Calculated properties

When Sn3NO4F3 (R3) (at 2.5 GPa) is calculated with hybrid DFT (HSE06) (remark: doubtful: two programs disagree under PBEsol), the calculated band gap is 2.6 eV.
We ran OFR2 on Ti2TaSiC4 (P3m1) (-2.4% uniaxial strain along [0001], other dimensions held) and found that its calculated band gap is 0.0 eV.
We ran HSEsol on RhAl5 (I4/mcm) and found that its calculated band gap is 0.0 eV.
When ScSI (Pmmn) is calculated with DFT (r2SCAN), the calculated band gap is 2.1 eV.
We ran vdW-DF on Ir2Ti (Cmmm) and found that its calculated band gap is 0.0 eV.
We ran hybrid DFT (HSE06) on Bi4YLa3 (Cmmm) and found that its calculated band gap is 0.0 eV.
We ran hybrid DFT (HSE06) on V2PaCeO8 (C2) and found that its calculated band gap is 1.5 eV.
When HgZnMg2Se4 (Cm) (-1% uniaxial strain along [100]) is calculated with hybrid DFT (HSE06), the calculated band gap is 2.0 eV.